| compound | symmetry | system | theory | remark | result |
|---|---|---|---|---|---|
| MnNi4Ga | C2/m | - | r2SCAN | - | Ga quadrupolar coupling magnitude 1.13 MHz; Ga NQR frequency ν_NQR (highest line) 0.568 MHz |
| C15H14CoN2O4 | P-1 | - | r²SCAN+rVV10 | - | average electron effective mass 3.20 m_e |
| monoclinic Y₃Pt₄Si₂ | No. 12 | - | r2SCAN | - | reflectance at a wavelength of 450 nm 41 %; reflectance at a wavelength of 550 nm 46 %; reflectance at a wavelength of 633 nm 55 %; reflectance at a wavelength of 650 nm 57 % |
| trigonal MgCd₂Se₃ | No. 156 | - | r2SCAN | - | lattice constant a 4.296 Å; lattice parameter c 21.01 Å; volumetric mass density 4.808 g/cm³; average nearest-neighbor distance ⟨d_NN⟩ 2.614 Å |
| orthorhombic Ca₂AlCrO₅ | No. 46 | - | r²SCAN+U and HSE06 | signs depend on the cell's orientation | piezoelectric matrix element e15 (stress-charge form) -0.33 C m⁻²; piezoelectric matrix element e24 (stress-charge form) -0.09 C m⁻²; piezoelectric matrix element e31 (stress-charge form) -0.79 C m⁻²; piezoelectric matrix element e32 (stress-charge form) -0.41 C m⁻²; piezoelectric matrix element e33 (stress-charge form) 0.23 C m⁻² |
| NbVO5 | P4/nmm | (001) surface, ending in O over Nb and 4 O, from the bulk band edges | r2SCAN | - | valence band maximum below the vacuum level 8.92 eV |
| tetragonal In₇Bi | No. 139 | - | r2SCAN | - | width of the hyperbolic region 0.00 eV; interband ε_2 averaged over 800–2500 nm 80 |
| tetragonal FeNiPt₂ | No. 139 | - | r2SCAN | - | N(E_F) including spin-orbit coupling 0.85 per eV per atom; cohesive energy including spin-orbit coupling 5.14 eV atom⁻¹ |
| monoclinic Sr₃RhC₃P₂N | No. 6 | - | HSE06 | - | volume 21.6 Å³ per atom |
| CrVO4-type VPO₄ | No. 63 | (0 0 1)-oriented surface, terminated by a half layer of V, with O beneath, from the bulk band edges | HSE06 | - | surface electron affinity 2.97 eV |
| hexagonal Ti | No. 194 | - | r2SCAN | - | DOS(E_F) 1.21 per eV per atom |
| orthorhombic Sr₅CaAl₂O₈F₂ | No. 42 | - | r2SCAN | signs depend on the cell's orientation | r42^el 0.03 pm/V; r23^el 0.03 pm/V; r51^el 0.00 pm/V; r33^el -0.05 pm/V; r13^el 0.00 pm/V |